Calculations on RhS2Br12 (R-3m) with r²SCAN+rVV10 yield a cell volume V (hexagonal axes) of 1551 Å³ and a number of atoms in the cell of 45.

Calculations on GePb2SiC3Sn (Pmm2) with LDA yield a unit-cell volume (8 atoms) of 136.8 Å³.

Calculations on Pt3AuPb4 (P-3m1) with r2SCAN yield a unit cell volume of 185.8 Å³ and a number of atoms in the cell of 8.

Calculations on SnZnTi (P6_3/mmc) with HSE06 yield a unit-cell volume of 108.2 Å³, a number of formula units Z of 2 and a volume per atom of 18.03 Å³.

Calculations on GaInS2 (I222) with PBEsol yield a volume of the conventional unit cell of 354.0 Å³ and a number of formula units Z of 4.

Calculations on FePd3Au (Cmcm) with PBEsol yield a unit cell volume (Z = 4) of 291.7 Å³.

With r²SCAN+D4, we obtain for Cd2OF2 (P-4m2) a unit cell volume (Z = 1) of 71.85 Å³ and a volume per atom of 14.37 Å³.

With SG4, we obtain for Ta3ZrSi3Ge (Pm) a volume of the unit cell of 126.4 Å³ and a number of formula units Z of 1.

With PBE, we obtain for YBe2N2Cl (P-6m2) a volume of the conventional unit cell of 71.26 Å³ and a number of formula units Z of 1.

With r²SCAN+rVV10, we obtain for SnZnSrSe4 (Fdd2) a conventional cell volume of 6236 Å³ and a number of atoms in the cell of 224.

With r2SCAN, we obtain for Ga7NP6 (I-4m2) a unit cell volume (Z = 2) of 525.6 Å³ and a volume per atom of 18.77 Å³.

Calculations on ZrHf2Se6 (C2/m) with rev-vdW-DF2 yield a unit-cell volume of 448.9 Å³, a number of atoms in the cell of 18 and a volume per atom of 24.94 Å³.

With r²SCAN+U, we obtain for FeCrTeO6 (P42nm) a volume of the unit cell (18 atoms) of 191.2 Å³.

With r2SCAN, we obtain for V3Ca5O13 (P6_3/m) a unit cell volume of 580.4 Å³ and a number of formula units Z of 2.

Calculations on CsPbBr3 (P63mc) with HSEsol yield a volume of the conventional unit cell (Z = 2) of 407.2 Å³ and a volume per atom of 40.72 Å³.

With r²SCAN+rVV10, we obtain for FeNaRb2Cl6 (Fm-3m) a volume of the conventional unit cell of 1031 Å³ and a number of formula units Z of 4.

With PET-MAD-S 1.6 (machine-learned potential), we obtain for PtRhW6 (P4/mmm) a unit-cell volume (Z = 1) of 123.4 Å³.

Calculations on NiKFr2F6 (I4/mmm) with r²SCAN+U yield a unit cell volume (20 atoms) of 369.0 Å³ and a volume per atom of 18.45 Å³.

With HSE06, we obtain for BiSc2Y2Se3 (Cmmm) a cell volume V of 379.9 Å³ and a number of atoms in the cell of 16.

With r2SCAN, we obtain for Pt6NiCr (P4/mmm) a unit cell volume (8 atoms) of 116.4 Å³.

Calculations on GaAl3Sb2As2 (Amm2) with HSE06 yield a cell volume of 415.8 Å³ and a number of atoms in the cell of 16.

Calculations on β-Li3Sb with LDA yield a cell volume of 259.9 Å³ and a number of atoms in the cell of 16.

With CHGNet 0.3.0+D3(BJ) (machine-learned potential), we obtain for beta-acetonitrile (C2H3N) a conventional cell volume (24 atoms) of 236.8 Å³.

Calculations on BiSbSTe2 (R3m) with MACE-MPA-0+D3(BJ) (machine-learned potential) yield a cell volume (hexagonal axes, Z = 3) of 444.2 Å³.